DFT results

With r2SCAN, we obtain for Co2 La2 Si1 (space group C2/c) a La-5d N(EF) per eV per La atom of 0.24, a La-4f N(EF) per eV per La atom of 0.034, a Co-3d N(EF) per eV per Co atom of 0.28 and a Si-3p N(EF) per eV per Si atom of 0.18.
With r2SCAN with HSE06 band edges, we obtain for a phosphorus dopant on a selenium site in pyrite-type MgSe2 (in the growth that favours it most) a formation energy at the VBM for charge state -1 of 3.40 eV.